Calculated properties

Q: What does r2SCAN+U give for BaCoO3 (barium cobalt oxide) (C2)?
A: The energy above hull is 46 meV/atom and the density is 6.36 g/cm³.
When BaCoO3 (BaNiO3 type, P63/mmc) is measured, the density is 6.1 g/cm³.

Task: estimate the r2SCAN+rVV10 result for KNpCl6 (R-3).
Answer: energy above hull 9 meV/atom, cohesive energy 3.72 eV/atom, density 3.59 g/cm³ and formation energy with spin-orbit coupling -2.019 eV/atom

Q: What does r2SCAN+rVV10 give for CrSeS (P-3m1)?
A: The energy above hull is 205 meV/atom, the cohesive energy is 3.79 eV/atom and the density is 4.83 g/cm³.

Q: What does r2SCAN+rVV10 give for C17H11Cl2CuN3 (P-1)?
A: The energy above hull is 224 meV/atom, the cohesive energy is 5.30 eV/atom and the density is 1.83 g/cm³.